| Compound | Symmetry | System | Theory | Result |
|---|---|---|---|---|
| UCo₄Sn | F4̄3m | - | PET-OMat-S (machine-learned potential) | average volume per atom 14.1 A^3/atom |
| Na2UCl6 | P42/mnm | - | r2SCAN+U | effective valence band density of states (300 K) 1.3e+21 cm⁻³; energy offset ΔE to the next same-spin valence band 0.00 eV; energy spacing ΔE between the α- and β-spin valence-band tops 1.18 eV |
| potassium astatide | Fm3̄m | - | r2SCAN+rVV10 | calculated direct band gap 3.57 eV; calculated band gap including spin-orbit coupling 2.71 eV; calculated smallest direct gap including spin–orbit coupling (SOC) 2.71 eV |
| Ga₂AlAs₃ | I4̄m2 | P = 0.5 GPa | BEEF-vdW | average volume per atom 23.8 A^3/atom |